First-principles data

r2SCAN+rVV10 with HSE06 band edges gives rhombohedral RbLaS2(10-14) covered by tetragonal SrTiN2(001) a valence band offset of SrTiN2 with respect to RbLaS2 of 1.14 eV and a conduction band offset of SrTiN2 with respect to RbLaS2 of -0.371 eV.
r2SCAN+rVV10 with HSE06 band edges gives Fm-3m KF(100) on Fm-3m BaSe(100) a valence band offset of KF with respect to BaSe of -4.24 eV and a conduction band offset of KF with respect to BaSe of 1.49 eV.
r2SCAN+rVV10 with HSE06 band edges predicts that enargite Cu3AsS4(010) covered by tetragonal HfO2(101) has a valence band offset of HfO2 with respect to Cu3AsS4 of -2.97 eV and a conduction band offset of HfO2 with respect to Cu3AsS4 of 2.37 eV.
r2SCAN+rVV10 with HSE06 band edges gives TiSi2-type RuAl2(001) covered by tetragonal TeO2(100) a valence band offset of TeO2 with respect to RuAl2 of -3.46 eV and a conduction band offset of TeO2 with respect to RuAl2 of 0.0701 eV.
r2SCAN+rVV10 with HSE06 band edges predicts that rhombohedral KPrO2(0001) covered by γ-AgI(110) (remark: 4f levels left out) has a valence band offset of AgI with respect to KPrO2 of -1.34 eV and a conduction band offset of AgI with respect to KPrO2 of -4.09 eV.
r2SCAN+rVV10 with HSE06 band edges gives ε-GaSe(0001) covered by tetragonal Na2HgO2(001) a valence band offset of Na2HgO2 with respect to GaSe of 0.788 eV and a conduction band offset of Na2HgO2 with respect to GaSe of 1.80 eV.
r2SCAN+rVV10 with HSE06 band edges predicts that cubic GaAs(100) covered by cubic Cu3TaS4(100), lattice match 2 has a valence band offset of Cu3TaS4 with respect to GaAs of -1.82 eV and a conduction band offset of Cu3TaS4 with respect to GaAs of -0.274 eV.
r2SCAN+rVV10 with HSE06 band edges predicts that cubic AlP(110) covered by cubic GeTe(100) has a valence band offset of GeTe with respect to AlP of 1.58 eV and a conduction band offset of GeTe with respect to AlP of -0.40 eV.
r2SCAN+rVV10 with HSE06 band edges predicts that orthorhombic BaTiO3(100) covered by tetragonal Cu2S(101) has a valence band offset of Cu2S with respect to BaTiO3 of 0.588 eV and a conduction band offset of Cu2S with respect to BaTiO3 of -1.61 eV.
r2SCAN+rVV10 with HSE06 band edges predicts that β-Ag2MoO4(111) covered by rhombohedral MoS2(0001) has a valence band offset of MoS2 with respect to Ag2MoO4 of -0.08 eV and a conduction band offset of MoS2 with respect to Ag2MoO4 of -2.16 eV.
r2SCAN+rVV10 with HSE06 band edges gives palmierite-type Ba3P2O8(0001) covered by rhombohedral MgTiO3(01-12) a valence band offset of MgTiO3 with respect to Ba3P2O8 of 0.427 eV and a conduction band offset of MgTiO3 with respect to Ba3P2O8 of -1.36 eV.
r2SCAN+rVV10 with HSE06 band edges predicts that cubic ScPtSb(100) covered by cubic BaSnO3(100) has a valence band offset of BaSnO3 with respect to ScPtSb of -3.06 eV and a conduction band offset of BaSnO3 with respect to ScPtSb of -1.25 eV.
r2SCAN+rVV10 with HSE06 band edges predicts that zinc-blende BeTe(100) covered by cubic GaAs(100), lattice match 2 has a valence band offset of GaAs with respect to BeTe of 0.01 eV.
r2SCAN+rVV10 with HSE06 band edges gives hexagonal WSe2(0001) covered by cubic RbCl(100) a valence band offset of RbCl with respect to WSe2 of -2.15 eV and a conduction band offset of RbCl with respect to WSe2 of 2.72 eV.
r2SCAN+rVV10 with HSE06 band edges gives Fddd Sc2S3(001) on Fm-3m K2Pt(110) a valence band offset of Sc2S3 with respect to K2Pt of -0.16 eV and a conduction band offset of Sc2S3 with respect to K2Pt of -0.05 eV.
r2SCAN+rVV10 with HSE06 band edges gives foordite SnNb2O6(100) covered by trigonal AlPO4(10-10) a valence band offset of AlPO4 with respect to SnNb2O6 of -6.28 eV and a conduction band offset of AlPO4 with respect to SnNb2O6 of -0.92 eV.